CsRu(PO<sub>4</sub>)<sub>2</sub> [P-3, no. 147] was studied in r2SCANh, where its volume of the unit cell (Z = 1) equals 185.4 Å³.
Within r²SCAN, YZrNi<sub>2</sub> [P2<sub>1</sub>/m, no. 11] is found to have a volume of the unit cell (Z = 2) of 145.6 Å³.
Within r2SCAN+D3(BJ), ordered Sn<sub>0.5</sub>Si<sub>0.5</sub>AsS [P1, no. 1] is found to have a volume of the unit cell of 151.1 Å³, a number of atoms in the cell of 6 and a volume per atom of 25.18 Å³.
L12 Ag3Au [Pm-3m] was studied in r²SCAN, where its volume of the unit cell equals 69.28 Å³ and its number of formula units Z equals 1.
Within r²SCAN, SnSrTa2O6 [P4/mmm] is found to have a volume of the unit cell of 131.5 Å³, a number of atoms in the cell of 10 and a volume per atom of 13.15 Å³.
KZr<sub>2</sub>Te<sub>4</sub> [R-3m, no. 166] was studied in optB86b-vdW, where its volume of the unit cell (hexagonal axes, 21 atoms) equals 637.1 Å³.
CsLiMoSe<sub>4</sub> [I-4, no. 82] was studied in r2SCAN+rVV10, where its volume of the unit cell equals 425.9 Å³ and its number of atoms in the cell equals 14.
Within mBEEF, La3Mg2Ga [P-3m1] is found to have a volume of the unit cell of 170.7 Å³ and a number of formula units Z of 1.
Within PW91, RbLuSe<sub>2</sub> [R-3m, no. 166] is found to have a volume of the unit cell (hexagonal axes, 12 atoms) of 359.0 Å³.
HoIn15Sb16 [Cm] was studied in r2SCAN+rVV10, where its volume of the unit cell (64 atoms) equals 2248 Å³ and its volume per atom equals 35.13 Å³.
Au<sub>5</sub>Cd<sub>8</sub> [I-43m, no. 217] was studied in r²SCAN, where its volume of the unit cell (52 atoms) equals 1000 Å³.
Within r2SCAN+rVV10, Tl<sub>2</sub>Sn<sub>2</sub>S<sub>3</sub> [C2/c, no. 15] is found to have a volume of the unit cell of 765.5 Å³ and a number of formula units Z of 4.
RbCdTiCl<sub>6</sub> [Cc, no. 9] was studied in r2SCAN+U+rVV10, where its volume of the unit cell (36 atoms) equals 1067 Å³.
Within PET-OMat-S (machine-learned potential), Fe<sub>2</sub>O<sub>3</sub> [R-3c, no. 167] is found to have a volume of the unit cell (hexagonal axes) of 318.8 Å³ and a number of formula units Z of 6.
Within LDA, rock-salt RbBr [Fm-3m] is found to have a volume of the unit cell (Z = 4) of 296.6 Å³.
Within r2SCAN+D4, AsSI [P2<sub>1</sub>/m, no. 11] is found to have a volume of the unit cell of 178.2 Å³ and a number of formula units Z of 2.
MnCu<sub>3</sub> [I4/mmm, no. 139] was studied in r²SCAN, where its volume of the unit cell (16 atoms) equals 197.6 Å³.
LaRh<sub>3</sub>Ga<sub>2</sub> [P6/mmm, no. 191] was studied in PET-OMAD-S (machine-learned potential), where its volume of the unit cell (Z = 1) equals 102.6 Å³.
ScCr<sub>2</sub>Be<sub>6</sub> [R-3m, no. 166] was studied in r²SCAN, where its volume of the unit cell (hexagonal axes) equals 582.7 Å³ and its number of formula units Z equals 6.
Within PBE, TiNbAl<sub>4</sub> [Amm2, no. 38] is found to have a volume of the unit cell of 193.0 Å³ and a number of formula units Z of 2.
Within HSE06, KAuS<sub>3</sub> [C2/c, no. 15] is found to have a volume of the unit cell (20 atoms) of 596.9 Å³.
La4PdAg3 [P4/mmm] was studied in MACE-MPA-0 (machine-learned potential), where its volume of the unit cell (8 atoms) equals 218.3 Å³.
LiPdBe [P4/nmm, no. 129] was studied in PBEsol, where its volume of the unit cell equals 76.44 Å³ and its number of formula units Z equals 2.
Within PET-OMAD-S (machine-learned potential), Li<sub>2</sub>Sn<sub>2</sub>Se<sub>3</sub> [C2/m, no. 12] is found to have a volume of the unit cell of 326.6 Å³ and a number of formula units Z of 2.